Compound, Symmetry, Case, Functional, Result
CaAgZnIn, F-43m, -, r²SCAN, energy above the ground-state hull 85 meV/atom; E_coh 2.50 eV/atom; DOS at E_F 0.29 per eV per atom; γ_band 2.72 mJ/(mol K²); calculated density 6.53 g/cc
Ti2SeS, P-6m2, 1 + 1 superlattice, PBEsol+DMFT, electronic heat capacity coefficient 2.064 mJ/(mol K²)
Mn2AlB2 MAB phase, -, uniaxial strain ∥ [100]: -1%, PBEsol+DMFT, electronic heat capacity coefficient 21.425 mJ/(mol K²)
CaHf8S16, No. 164, -, r2SCAN+rVV10, energy above the ground-state hull 7 meV/atom; E_coh 6.05 eV/atom; DOS at E_F 0.34 per eV per atom; γ_band 20.2 mJ/(mol K²); calculated density 5.76 g/cc; ΔH_f (incl. SOC) -1.849 eV/atom
Ni4Zn5, I4/mmm, -, PBEsol+DMFT, electronic heat capacity coefficient 12.312 mJ/(mol K²)
ScTaFeRu, No. 216, -, r²SCAN, energy above the ground-state hull 89 meV/atom; E_coh 6.05 eV/atom; DOS at E_F 0.25 per eV per atom; γ_band 2.40 mJ/(mol K²); calculated density 10.48 g/cc; ΔH_f (incl. SOC) -0.320 eV/atom
LiGdTe2, R-3m, -, "harmonic phonons (r2SCAN, with PBEsol's Born charges)", "DFT (r2SCAN) vibrational entropy at T = 298 K 174.8 J/(mol K); harmonic phonon specific heat C_ph at 298 K using the r2SCAN functional 97.2 J/(mol K); highest Γ-point phonon frequency without LO-TO splitting (r2SCAN) 201 1/cm; wavenumber of the largest imaginary mode at the r²SCAN level (written as negative, 0 if absent) 0 1/cm; minimum optical phonon frequency at q = 0 (r2SCAN, imaginary given as negative) 91 1/cm; r2SCAN phonon frequency averaged over all modes 108 1/cm"
Nb9Ir, No. 12, -, PBEsol+DMFT, electronic heat capacity coefficient 21.99 mJ/(mol K²)